Calculated properties

## rhombohedral AlO3Pr (R-3c, #167)
RPBE results
conventional cell volume (hexagonal axes, Z = 6): 339.3 Å³

## HfZrNb2O8 (P-4m2)
PET-MAD-S 1.6 (machine-learned potential) results
conventional cell volume: 129.7 Å³
number of formula units Z: 1
volume per atom: 10.81 Å³

## orthorhombic AgAu10Ba (Pmmm, #47)
r2SCAN results
conventional cell volume: 251.9 Å³
number of formula units Z: 1
volume per atom: 20.99 Å³

## trigonal Cd2Hg3S6Zn (P3m1, #156)
PET-OMat-S (machine-learned potential) results
conventional cell volume: 306.7 Å³
number of formula units Z: 1

## tetragonal AsSbSrZn (I4/mmm, #139)
r2SCAN+rVV10 results
conventional cell volume: 397.6 Å³
number of atoms in the cell: 16

## FeB-type BMn (Pnma, #62)
PBEsol results
conventional cell volume (8 atoms): 64.62 Å³

## trigonal Hf2N2S (P-3m1, #164)
N12 results
conventional cell volume: 68.14 Å³
number of atoms in the cell: 5

## orthorhombic La2Te3 (Fddd, #70)
PBEsol results
conventional cell volume (80 atoms): 3186 Å³

## cubic Ba2NbO6Ti (Fm-3m, #225)
r2SCAN results
conventional cell volume: 530.8 Å³
number of formula units Z: 4

## Ba4Cu8SnBiAs6 (I-42m)
r2SCAN results
conventional cell volume (40 atoms): 841.0 Å³

## orthorhombic O9Sr3Ti2Zr (Cmmm, #65)
MACE-MPA-0+D3(BJ) (machine-learned potential) results
conventional cell volume (Z = 2): 385.7 Å³

## trigonal ordered InP0.5Sb0.5 (P3m1, #156)
r2SCAN results
conventional cell volume (4 atoms): 121.2 Å³
volume per atom: 30.29 Å³

## monoclinic S3ScSe3Y5 (Cm, #8)
r2SCAN results
conventional cell volume (Z = 2): 531.6 Å³
volume per atom: 22.15 Å³

## triclinic ordered Ta0.8Nb0.2 (P-1, #2)
HSE06 results
conventional cell volume (5 atoms): 90.38 Å³
volume per atom: 18.08 Å³

## cubic CaMg3 (Pm-3m, #221)
HSE06 results
conventional cell volume: 109.3 Å³
number of atoms in the cell: 4

## monoclinic BaBr2SrTe (P2/m, #10)
MACE-MPA-0+D3(BJ) (machine-learned potential) results
conventional cell volume: 393.9 Å³
number of formula units Z: 2

## MnCo5Ga2 (I4/mmm)
PBEsol results
conventional cell volume: 181.7 Å³
number of formula units Z: 2

## orthorhombic LiS3Ta (Pnma, #62)
PET-OMAD-S (machine-learned potential) results
conventional cell volume (Z = 4): 363.0 Å³

## monoclinic Ge3Si3Sn2 (Pm, #6)
PBEsol results
conventional cell volume: 194.1 Å³
number of formula units Z: 1

## triclinic BrCdH (P1, #1)
r2SCAN results
conventional cell volume (6 atoms): 167.5 Å³

## MnTaTe2 (P3m1)
r2SCAN+rVV10 results
conventional cell volume: 103.0 Å³
number of atoms in the cell: 4

## orthorhombic Cd2MgS3 (Immm, #71)
AM05 results
conventional cell volume: 231.0 Å³
number of formula units Z: 2

## MgSnO3 (Cmcm)
WC results
conventional cell volume (Z = 4): 223.1 Å³

## orthorhombic AgC2Sb (Immm, #71)
r2SCAN+rVV10 results
conventional cell volume: 267.8 Å³
number of formula units Z: 4

## ZnInGaO4 (P21/m)
HSE06+D3 results
conventional cell volume: 160.7 Å³
number of formula units Z: 2

## tetragonal Na4O4Sn (I-4, #82)
r2SCAN+rVV10 results
conventional cell volume (Z = 2): 336.8 Å³

## ZnSnSbBi (R3m)
MACE-MPA-0 (machine-learned potential) results
conventional cell volume (hexagonal axes, 12 atoms): 403.8 Å³

## Mn3MoO6 (R-3)
MACE-MPA-0 (machine-learned potential) results
conventional cell volume (hexagonal axes, 60 atoms): 756.5 Å³

## K2NiF4-type O4RuSr2
revPBE+D3 results
conventional cell volume (14 atoms): 190.5 Å³

## hexagonal AlLaPd (P-6m2, #187)
PBEsol results
conventional cell volume: 68.34 Å³
number of formula units Z: 1

## orthorhombic MoO5U (Pcca, #54)
r2SCAN+U results
conventional cell volume (28 atoms): 391.7 Å³

## HfZr2CN2 (P3m1)
PBE results
conventional cell volume: 73.83 Å³
number of atoms in the cell: 6